First-principles data

ZnTe [P6_422, No. 181], cobalt at an interstitial site
functional: r²SCAN+rVV10, against HSE06's band edges
depth of the donor charge transition level from the CBM: 0.26 eV
energy separation between the deepest defect level and the nearest band edge: 0.26 eV

Hf3SiO8 [I-42m, No. 121], silver at an interstitial site
functional: r²SCAN, against HSE06's band edges
depth of the donor charge transition level from the CBM: 1.17 eV
energy separation between the deepest defect level and the nearest band edge: 1.17 eV
acceptor level above the VBM: 5.14 eV

Ga2Ti2O7 [P21/c], Sc on Ti's site
functional: r²SCAN, against HSE06's band edges
depth of the donor charge transition level from the CBM: 3.55 eV
acceptor level above the VBM: 1.52 eV
energy separation between the deepest defect level and the nearest band edge: 1.52 eV

scheelite-type ScVO4, oxygen self-interstitial
functional: r²SCAN, against HSE06's band edges
depth of the donor charge transition level from the CBM: 2.77 eV
acceptor level above the VBM: 2.55 eV
energy separation between the deepest defect level and the nearest band edge: 1.43 eV

SrPdTeO6 [P312, No. 149], antimony on the palladium site
functional: r²SCAN, against HSE06's band edges
depth of the donor charge transition level from the CBM: 1.04 eV
energy separation between the deepest defect level and the nearest band edge: 1.04 eV

Cu2CdSnSe3S [Cm], interstitial C
functional: r²SCAN, against HSE06's band edges
depth of the donor charge transition level from the CBM: 0.13 eV
energy separation between the deepest defect level and the nearest band edge: 0.13 eV

MgHg2CdTe4 [I-42m, No. 121], zinc at an interstitial site
functional: a hydrogen-like model (on r²SCAN+rVV10's band mass)
remark: a hydrogen-like estimate
depth of the donor charge transition level from the CBM: 0.01 eV
energy separation between the deepest defect level and the nearest band edge: 0.02 eV

Ca4Bi6O13 [Amm2, No. 38], ruthenium at an interstitial site
functional: r²SCAN, against HSE06's band edges
depth of the donor charge transition level from the CBM: 0.85 eV
energy separation between the deepest defect level and the nearest band edge: 1.27 eV
acceptor level above the VBM: 2.47 eV

TlAlAs2S5 [P1, No. 1], germanium on the arsenic site
functional: r²SCAN, against HSE06's band edges
depth of the donor charge transition level from the CBM: 1.27 eV
acceptor level above the VBM: 1.19 eV
energy separation between the deepest defect level and the nearest band edge: 1.19 eV

MgSnAsP [I2_12_12_1, No. 24], copper at an interstitial site
functional: a hydrogen-like model (on r²SCAN+rVV10's band mass)
remark: a hydrogen-like estimate
depth of the donor charge transition level from the CBM: 0.02 eV
energy separation between the deepest defect level and the nearest band edge: 0.02 eV

Tl2ThI6 [C2/c, No. 15], tellurium on the iodine site
functional: r²SCAN+rVV10, against HSE06's band edges
depth of the donor charge transition level from the CBM: 1.80 eV
dopant acceptor ionization energy E_A − E_V: 1.10 eV
energy separation between the deepest defect level and the nearest band edge: 1.10 eV

La3Ga5SnO14 [P321, No. 150], copper at an interstitial site
functional: r²SCAN, against HSE06's band edges
depth of the donor charge transition level from the CBM: 0.89 eV
energy separation between the deepest defect level and the nearest band edge: 2.15 eV
acceptor level above the VBM: 4.29 eV